Calculated properties

Compound  Space group  Theory  Formation energy [eV per atom]
barium hafnium tin oxide Ba₈HfSn₇O₂₄  I4/mmm  DFT (r2SCAN)  -2.62